Simulation summary

crystal  space group  case  functional  result
tetragonal BaGaAlSe$_{4}$  P4/nbm, tetragonal  free carriers (electrons)  r2SCAN + SOC  peak τ-scaled power factor σS²/τ at 300 K under the constraint abs(S) ≥ 100 μV K⁻¹ 2.5 ×10¹⁰ W/(m K² s); peak τ-scaled power factor σS²/τ at 600 K under the constraint abs(S) ≥ 100 μV K⁻¹ 7.4 ×10¹⁰ W/(m K² s); peak τ-scaled power factor σS²/τ at 900 K under the constraint abs(S) ≥ 100 μV K⁻¹ 19 ×10¹⁰ W/(m K² s)
monoclinic Sn$_{2}$Pb$_{2}$S$_{2}$TeSe  Pm, monoclinic  -1.2% uniaxial strain along [100]  rVV10  minimum optical phonon frequency ω$_{min}$ at the Γ point (imaginary modes negative) 20.97 cm⁻¹
monoclinic CdAl$_{2}$O$_{4}$  P2$_{1}$/m, monoclinic  +2% biaxial strain in the (001) plane  HSE06  calculated bandgap energy 4.18 eV
RuSbP  P21/c  -  r²SCAN  interband ε$_{2}$ at 3 eV 17; interband ε$_{2}$ at 5 eV 15
RaYbAgS3  C2/m  -  r²SCAN  volume per atom 25.2 Å³/atom
orthorhombic CdTiO$_{3}$  Pmc2$_{1}$, orthorhombic  Zn on the Cd site (site 1 of 2), 1 in 8  r²SCAN  length of lattice vector a 7.602 Å; unit-cell parameter b 5.303 Å; unit-cell parameter c 5.402 Å; mean dopant–neighbour distance over the 8 closest atoms 2.414 Å; volume change per atom -1.194 %
rhombohedral La$_{4}$Ir$_{2}$Te  R$\bar{3}$m, rhombohedral  -  r2SCAN+rVV10  bulk modulus K 43 GPa
rhombohedral Ra$_{2}$AcRuO$_{6}$  R$\bar{3}$, rhombohedral  -  r²SCAN  E(VB) − E(VB−1) in the spin channel of the valence-band maximum 0.13 eV